DFT results

r2SCAN+rVV10+SOC run on Mg2Zr2Al (I4/mmm, no. 139) finished: unit cell volume = 209.9 Å³, number of formula units Z = 2
HISS run on ordered Pt3Si0.5Ge1.5 (C2/m, no. 12) finished: volume of the conventional unit cell = 310.1 Å³, number of atoms in the cell = 20, volume per atom = 15.51 Å³
PBEsol run on LaGa2Al4 (Cmmm) finished: cell volume = 265.3 Å³, number of atoms in the cell = 14, volume per atom = 18.95 Å³
PET-OMAD-S (machine-learned potential) run on Ti4Ta3VC8 (C2/m, no. 12) finished: unit cell volume = 324.9 Å³, number of formula units Z = 2